DFT results

Cs₂HgSnTe₄ in No. 121
functional: PET-OMat-S (machine-learned potential)
unit cell volume (16 atoms): 677.2 Å³

LaRhNiSi₂ in No. 119
functional: MACE-MPA-0 (machine-learned potential)
unit cell volume: 171.6 Å³
number of atoms in the cell: 10

Ca₂CoSnO₆ in No. 14
functional: PBE
unit cell volume (Z = 2): 231.2 Å³

Nb36IrSi23 in Pmm2
functional: r²SCAN
unit cell volume (Z = 1): 956.4 Å³

NiAuAl₂ in No. 160
functional: PET-OMat-S (machine-learned potential)
unit cell volume (hexagonal axes): 181.7 Å³
number of formula units Z: 3

Gd2Al3 in R-3m
functional: r²SCAN
unit cell volume (hexagonal axes, Z = 9): 1014 Å³

PtSSe in P21/m
functional: PBE+D3(BJ)
unit cell volume: 111.5 Å³
number of formula units Z: 2

Zr2NbIr in Ama2
functional: r²SCAN
unit cell volume: 300.1 Å³
number of formula units Z: 4

La₈ZnGa₂ in No. 12
functional: r²SCAN
unit cell volume (22 atoms): 677.8 Å³

InB₃P₂As₂ in No. 156
functional: HSE06
unit cell volume: 126.6 Å³
number of atoms in the cell: 8
volume per atom: 15.82 Å³

wurtzite ZnSe in P63mc
functional: PET-MAD-S 1.6 (machine-learned potential)
unit cell volume (Z = 2): 91.13 Å³
volume per atom: 22.78 Å³

Sc2HgN in P63/mmc
functional: r²SCAN
unit cell volume: 133.4 Å³
number of atoms in the cell: 8

HfNb₃ in No. 123
functional: PET-OMAD-S (machine-learned potential)
unit cell volume: 73.31 Å³
number of formula units Z: 1

Zr₆FePt₂ in No. 38
functional: r²SCAN
unit cell volume (18 atoms): 353.5 Å³

Pb₅GeSe₃S₃ in No. 123
functional: r²SCAN
unit cell volume: 324.8 Å³
number of atoms in the cell: 12

MnCu₁₄Ge in No. 123
functional: r²SCAN
unit cell volume: 190.3 Å³
number of atoms in the cell: 16